DFT results

Compound; Symmetry; Theory; Remark; Hole mass (harmonic mean over directions) [m_e]
BaRa2Sc3Si3H3; R3; rMS-RPBEl; doubtful; 1.414